DFT results

Crystal & Symmetry & Method & Result \\
\hline
RbBaAsI$_6$ & P312 & r2SCAN+rVV10 & unit cell volume (Z = 1) 432.6 Å³; volume per atom 48.07 Å³ \\
NbTiS$_4$ & P$\bar{3}$m1 & r2SCAN+D3(BJ) & unit cell volume (6 atoms) 114.4 Å³ \\
BiCu$_{16}$B$_{15}$Se$_{32}$ & I$\bar{4}$ & r2SCANh & unit cell volume 2239 Å³; number of atoms in the cell 128 \\
silver aluminium selenide (AgAlSe$_2$) & P$\bar{4}$m2 & PET-OMat-S (machine-learned potential) & unit cell volume 101.0 Å³; number of atoms in the cell 4; volume per atom 25.24 Å³ \\